crystal	space group	case	method	result
Ba1 In1 N5 Nb2	No. 33	-	r²SCAN+rVV10	average volume per atom 17.3 Å³/atom
TaPd6Pt	I4/mmm	-	r²SCAN	tantalum 5d density of states at the Fermi energy per eV per tantalum atom 0.26; palladium 4d density of states at the Fermi energy per eV per palladium atom 0.36; platinum 5d density of states at the Fermi energy per eV per platinum atom 0.22
NaTbS2	R-3m	(11-20) surface, 4.0 Å film	HISS	CBM depth below vacuum 2.05 eV
Mo1 Sn2	No. 180	(10-10) surface plane, terminated by half a plane of Mo₂Sn₄ over Sn	r²SCAN	work function Φ 4.32 eV